{"compound": "C₁₂H₁₄N₄NiO₆", "space_group": "P-1", "method": "r2SCAN+rVV10", "average QTAIM charge of Ni [e]": 1.34, "average QTAIM charge of C [e]": 0.66, "average QTAIM charge of O [e]": -1.25, "average QTAIM charge of N [e]": -1.28, "average QTAIM charge of H [e]": 0.24}
{"compound": "NiVSe₂", "space_group": "P2₁/m", "method": "r2SCAN", "average QTAIM charge of Ni [e]": 0.31, "average QTAIM charge of V [e]": 1.33, "average QTAIM charge of Se [e]": -0.82}
{"compound": "HfIrPdGa", "space_group": "I-4m2", "method": "r2SCAN", "average QTAIM charge of Hf [e]": 1.77, "average QTAIM charge of Ir [e]": -1.39, "average QTAIM charge of Pd [e]": -0.66, "average QTAIM charge of Ga [e]": 0.28}
{"compound": "La₂Pd₄InSn₃", "space_group": "P-4m2", "method": "r2SCAN", "average QTAIM charge of La [e]": 1.61, "average QTAIM charge of Pd [e]": -0.94, "average QTAIM charge of In [e]": 0.25, "average QTAIM charge of Sn [e]": 0.09}